Computed values

CaSe$_2$ in I4/mcm, No. 140; r2SCAN meta-GGA; m$_h$* (ab plane) 0.31 m₀; m*$_h$,∥c 1.8 m₀
RbPb2Ta3O10 in P4/mmm; r2SCAN meta-GGA; m$_h$* (ab plane) 0.52 m₀
BrCl$_2$Yb in C2/m, No. 12; r2SCAN+rVV10; m$_h$* (14° from a*) 1.4 m₀; m*$_h$,b 2.6 m₀; hole effective mass at 14° from the c axis 6.2 m₀
Cd$_2$Cl$_6$Pb in P-31m, No. 162; r2SCAN+rVV10; m$_h$* (ab plane) 1.5 m₀; m*$_h$,∥c 0.82 m₀
CrInMnS$_4$ in Imma, No. 74; r2SCAN meta-GGA; m*$_h$,a 0.39 m₀; m*$_h$,b 2.4 m₀; m*$_h$,∥c 3.2 m₀
AgCeCl$_6$ in C2/m, No. 12; r2SCAN+rVV10; m*$_h$,b 1.6 m₀; m*$_h$,a 7.3 m₀
CdF$_6$KRh in Imma, No. 74; r2SCAN meta-GGA; m*$_h$,b 1.6 m₀; m*$_h$,a 45 m₀
KPmTe$_4$ in P4/nbm, No. 125; r2SCAN+rVV10; m$_h$* (ab plane) 0.26 m₀; m*$_h$,∥c 16 m₀
ordered Rb$_{0.5}$Li$_{0.5}$HgCl$_3$ in R-3, No. 148; r2SCAN+rVV10; m$_h$* (ab plane) 2.9 m₀
NaCa2MoF8 in Cmmm; r2SCAN+U; m*$_h$,b 18 m₀
CaCuSe$_2$TeY in Cmcm, No. 63; r2SCAN+rVV10; m*$_h$,a 0.22 m₀; m*$_h$,∥c 1.1 m₀
Ag$_3$P$_7$Si in P2$_1$/m, No. 11; r2SCAN meta-GGA; m*$_h$,b 0.40 m₀; hole mass along an axis tilted 4° from [10−1] 0.67 m₀; hole mass along an axis tilted 5° from [101] 1.9 m₀
TlCoScF6 in C2/m; r2SCAN+U; m*$_h$,b 4.5 m₀
delafossite silver chromium dioxide; r2SCAN+U; m$_h$* (ab plane) 3.2 m₀; m*$_h$,∥c 13 m₀
C$_{15}$H$_{10}$Cl$_2$N$_4$O$_2$ in P-1, No. 2; r2SCAN+rVV10; effective hole mass along a direction 4° from the a axis 3.9 m₀; effective hole mass at 5 degrees from the direction perpendicular to the a–c plane 34 m₀
Rb2ZrI4Br2 in I4/mmm; r2SCAN+rVV10; m$_h$* (ab plane) 0.62 m₀; m*$_h$,∥c 23 m₀
ordered PbZr$_{0.625}$Ti$_{0.375}$O$_3$ in Pm, No. 6; r2SCAN meta-GGA; m*$_h$,b 0.44 m₀; effective hole mass along a direction 4° from the a axis 0.88 m₀; m$_h$* (4° from c*) 1.1 m₀
LaVF5 in C2/c; r2SCAN+U; m*$_h$,∥c 2.5 m₀
triplite-type Cd$_2$FO$_4$P; r2SCAN meta-GGA; m*$_h$,b 2.0 m₀; hole effective mass at 7° from the c axis 3.9 m₀; m$_h$* (7° from a*) 7.9 m₀
C$_{14}$H$_{12}$F$_2$N$_4$S$_2$ in P-1, No. 2; r2SCAN+rVV10; effective hole mass along a direction 5° from the a axis 12 m₀; effective hole mass at 15 degrees from the direction perpendicular to the a–c plane 20 m₀
C$_4$H$_4$B$_2$N$_{20}$ in P-1, No. 2; r2SCAN+rVV10; hole mass along an axis tilted 10° from [11−1] 11 m₀; hole mass along an axis tilted 8° from [101] 24 m₀; hole mass along an axis tilted 20° from [1−10] 49 m₀
CdAu2O4 in I41/a; r2SCAN meta-GGA; m$_h$* (ab plane) 2.2 m₀; m*$_h$,∥c 1.8 m₀
Al$_4$LaNd$_3$O$_{12}$ in R32, No. 155; r2SCAN meta-GGA; m$_h$* (ab plane) 2.0 m₀; m*$_h$,∥c 1.8 m₀
At$_2$Ge in R-3m, No. 166; r2SCAN+rVV10; m$_h$* (ab plane) 1.0 m₀; m*$_h$,∥c 0.82 m₀
Br$_9$Cs$_3$GeSn$_2$ in P-3m1, No. 164; r2SCAN+rVV10; m$_h$* (ab plane) 0.055 m₀; m*$_h$,∥c 0.056 m₀
Sr3YbIrO6 in R-3c; r2SCAN meta-GGA; m$_h$* (ab plane) 4.3 m₀; m*$_h$,∥c 7.8 m₀
Ca4SnSe5 in C2/m; r2SCAN+rVV10; hole mass along an axis tilted 15° from [101] 1.3 m₀; hole mass along an axis tilted 4° from [10−1] 2.2 m₀; m*$_h$,b 2.6 m₀
tavorite-type lithium titanium oxyphosphate; r2SCAN meta-GGA; m$_h$* (10° from a*) 2.7 m₀; hole mass along an axis tilted 22° from [011] 9.9 m₀; hole mass along an axis tilted 15° from [01−1] 27 m₀
AlBa$_2$BiS$_5$ in Pnma, No. 62; r2SCAN+rVV10; m*$_h$,a 1.6 m₀; m*$_h$,b 5.4 m₀; m*$_h$,∥c 9.6 m₀
Na5AtBr4 in C2/m; r2SCAN+rVV10; m*$_h$,b 0.32 m₀
AsHO$_5$Te in P2$_1$/c, No. 14; r2SCAN+rVV10; m*$_h$,b 2.8 m₀; out-of-plane hole effective mass (⊥ ab) 11 m₀; m*$_h$,a 26 m₀
AuAlS2 in Cmme; r2SCAN+rVV10; m*$_h$,a 0.96 m₀; m*$_h$,∥c 1.0 m₀; m*$_h$,b 15 m₀